Simulation summary

Within r2SCAN+rVV10, P63mc AlN(10-10) on P-3m1 MgAl2C2(10-11) is found to have an interfacial work of separation of 1.48 J/m², a shortest interatomic distance across the interface of 1.93 Å and an interface dipole of 0.0280 eV.

orthorhombic W2Cr in Cmcm, #63 was studied in DFT-r2SCAN, where its 44 component of the elastic stiffness tensor in Voigt notation equals 168 GPa, its 55 component of the elastic stiffness tensor in Voigt notation equals 132 GPa and its 66 component of the elastic stiffness tensor in Voigt notation equals 130 GPa.